Computed values

Task: estimate the r²SCAN result for Ta2Se [P4/nmm].
Answer: width of the hyperbolic energy window 0.00 eV, CIELAB chroma 6, CIE 1976 lightness (L*) 73, a* (+ red, − green) 4, b* component in CIE L*a*b* color space 4 and minimum plasma energy over polarizations 2.20 eV

Task: estimate the optB86b-vdW result for Y3C2 [P-3m1].
Answer: theoretical density 4.71 g/cm3, signed distance to the hull of all other phases (positive above) 10 meV per atom and D(E_F) 0.45 per eV per atom

Task: estimate the r²SCAN result for ScCrRu4Ga2 [P4/mmm].
Answer: reflectance at 450 nm 58 %, reflectance at 550 nm 56 %, reflectance at 633 nm 59 % and reflectance at 650 nm 59 %

Q: What does r²SCAN give for Y2Ni3ZnGe4 [P-4m2]?
A: The V/N is 16 Å³ per atom.

Task: estimate the r²SCAN result for cubic BaSnO3 [Pm-3m] (at 600 K).
Answer: phonon frequency below which 50% of the heat is carried 90 1/cm and phonon frequency below which 90% of the heat is carried 289 1/cm

Q: What does r2SCAN+rVV10 give for BaAg2SiTe3S [Cm]?
A: The hole eff. mass (b direction) is 0.35 m_0, the effective hole mass along a direction tilted 17° from the normal to the b–c plane is 0.42 m_0 and the hole band mass in a direction inclined at 17° to [001] is 0.57 m_0.

Q: What does r²SCAN give for CaHg5In2(100) surface [#139]?
A: The surface energy per unit area is 0.4 J m⁻².

Q: What does r²SCAN give for Sr3Ga3Ge2SbO14 [#150] ((0001) plane strained biaxially by -1.5%)?
A: The lowest zone-center optical phonon frequency (negative if imaginary) is 46.76 1/cm, the average ε_∞ is 3.265, the orientationally averaged refractive index in the long-wavelength limit is 1.807 and the optical birefringence (extraordinary minus ordinary) is 0.041.

In experiments on CaWO4 (I41/a), the highest zone-centre phonon is 912 cm⁻¹ (scheelite, single crystal, Raman, Ag mode).
Task: estimate the revPBE+D3 result for CaWO4 [I41/a] (remark: without LO-TO splitting).
Answer: highest optical phonon frequency at Γ 899 1/cm

Q: What does r2SCAN+rVV10 give for a rock-salt CdO(100)/rhombohedral IrF3(10-11) junction?
A: The separation work is 1.53 J m⁻², the minimum atom–atom distance between film and substrate is 1.93 Å and the dipole-induced potential shift at the interface is -3.35 eV.

Task: estimate the r²SCAN result for CoNi5Zn4 [#123].
Answer: magnetic moment per atom 0.3 μB/atom

Task: estimate the r²SCAN result for MnThSe3 [#63].
Answer: K/G 2.11, longitudinal speed of sound 4.02 km/s, shear sound velocity 2.17 km/s, mean sound speed 2.42 km/s, Debye temperature θ_D 249 K and minimum lattice thermal conductivity 0.55 W m-1 K-1

Task: estimate the r²SCAN result for CrNi3Sb4 [#164].
Answer: position of the reflectivity dip 460 nm and reflectance R(λ_dip) 43 %

Task: estimate the r²SCAN result for Zr2Pd2GaBi [#122].
Answer: average Bader charge of Zr 1.66 e, average Bader charge of Pd -1.37 e, average Bader charge of Ga -0.13 e and average Bader charge of Bi -0.44 e

Q: What does mBEEF give for the neutral point defect Pd_{Mg} (14-fold site) in Mg3Pd4Al [#139] (32-atom supercell)?
A: The density of states N(E) averaged over approximately E_F ± 0.4 eV is 0.367 states/eV per atom.

Task: estimate the r²SCAN result for YTaRu2 [#123].
Answer: product of resistivity and electron mean free path along the least favourable axis 22.3 ×10⁻¹⁶ Ω m²

Task: estimate the LDA result for Cs2AuAs [Cmcm] (-1.5% biaxial strain in the (001) plane) (remark: doubtful: it relaxed to a cell whose proportions differ from the given one's by over 8%).
Answer: V/N 31 Å³ per atom

Task: estimate the r²SCAN result for Nb4InC3 [#194].
Answer: real part of the relative permittivity at 633 nm 14 and imaginary dielectric function ε_2(633 nm) 32

Q: What does r²SCAN give for Sr3MgAu3 [#12]?
A: The elastic stiffness C11 is 44.5 GPa, the elastic stiffness C12 is 35.0 GPa, the elastic stiffness C13 is 30.2 GPa, the elastic stiffness C22 is 69.3 GPa, the elastic stiffness C23 is 32.0 GPa and the elastic stiffness C33 is 64.4 GPa.

Q: What does r2SCAN+U with independent particles and r2SCAN+U's gap, where absorption reaches 1 per μm give for ZnCr2O4 [Fd-3m] (on the r2SCAN+U structure)?
A: The calculated optical bandgap is 3.51 eV.

Q: What does r²SCAN give for β-bismuth orthotantalate?
A: The max. polar LO freq. is 896 1/cm.

Q: What does r²SCAN give for K3PaF7 [#8]?
A: The 2p-projected electron count per F site in the occupied bands is 5.6 and the normalized first moment of the occupied F 2p projected density of states about the VBM is -6.33 eV.

Q: What does r2SCAN+rVV10 give for C2H6Cd3I6N2O2 [Pnnm]?
A: The electric field gradient V_zz at C is 4.17 ×10²¹ V/m², the EFG asymmetry (C) is 0.53, the electric field gradient V_zz at O is -11.0 ×10²¹ V/m², the EFG asymmetry (O) is 0.84, the absolute value of the nuclear quadrupole coupling constant of oxygen is 6.80 MHz and the highest NQR transition frequency for O is 1.85 MHz.

Q: What does r2SCAN+U+rVV10 give for CsCuMn2I8 [P-3]?
A: The absolute value of the nuclear quadrupole coupling constant of copper is 1.90 MHz, the highest NQR transition frequency for Cu is 0.949 MHz, the electric field gradient V_zz at Mn is -0.58 ×10²¹ V/m², the EFG asymmetry (Mn) is 0.00, the absolute value of the nuclear quadrupole coupling constant of manganese is 4.67 MHz and the highest NQR transition frequency for Mn is 1.40 MHz.

Q: What does r2SCAN+rVV10 give for Ba2MgBiSb [Cmc21]?
A: The elastic stiffness C44 is 14.8 GPa, the elastic stiffness C55 is 24.5 GPa and the elastic stiffness C66 is 26.3 GPa.

Q: What does r²SCAN give for BaMg2Pt2 [#139]?
A: The electric field gradient V_zz at Ba is 7.46 ×10²¹ V/m², the EFG asymmetry (Ba) is 0.00, the absolute value of the nuclear quadrupole coupling constant of barium is 42.6 MHz, the highest NQR transition frequency for Ba is 21.3 MHz, the electric field gradient V_zz at Mg is 0.66 ×10²¹ V/m² and the EFG asymmetry (Mg) is 0.00.

Q: What does HSE06 give for the neutral point defect V_{Mg} in MgWPd6 [#123] (32-site supercell, all Δμ = 0 relative to the elemental phases) (remark: doubtful: it includes the strain energy of another functional's geometry)?
A: The energy of formation is 3.1 eV.

Task: estimate the HSE06 result for Sr on Au's site in SrAu2O4 [I41/a] (remark: further charges may be stable).
Answer: (0/-) level relative to the valence band maximum 0.84 eV and (0/-) level's depth below the conduction band minimum 2.42 eV

Q: What does r²SCAN give for YPd4Zn8 [I4/mmm]?
A: The unscreened free-carrier plasma energy ħω_p is 5.53 eV, the lowest unscreened intraband plasma energy over electric-field directions is 4.12 eV, the lowest plasmon excitation energy is 12.64 eV, the plasmonic figure of merit −ε′/ε″ at 633 nm is 1.1, the percentage of solar radiation absorbed by an opaque slab is 29 % and the luminous transmittance T_lum for a 10 nm thin film is 40 %.

Task: estimate the r²SCAN result for Pt2Mo-type VNi2 [Immm] (at 600 K) (remark: metallic, and in good metals electrons carry most of the heat; by r2SCAN, their part is 51 W/(m K) at 300 K; the lattice part leaves out scattering by electrons, so may be too high).
Answer: lattice heat conductivity 14 W m-1 K-1, lattice thermal conductivity κ_pure of isotopically pure material 15 W m-1 K-1, polycrystalline lattice thermal conductivity (100 nm grain size) 12 W m-1 K-1, thermal diffusivity α (lattice only) 3.9 mm²/s, constant-volume volumetric heat capacity ρc_v 3.65 MJ/(m³ K) and heat-capacity-weighted anharmonic phonon linewidth as a percentage of frequency 1.1

Task: estimate the r²SCAN result for WMoB(101) surface [#127].
Answer: work function Φ 4.2 eV

Q: What does r²SCAN give for La2Fe [#62]?
A: The product of resistivity and electron mean free path along the least favourable axis is 36.7 ×10⁻¹⁶ Ω m².